Q: What does r2SCAN give for the barium scandium fluoride BaScF5 (space group C2/m, no. 12)?
A: The mass per unit volume is 4.44 g/cm3 and the energy of cohesion is 5.70 eV atom⁻¹.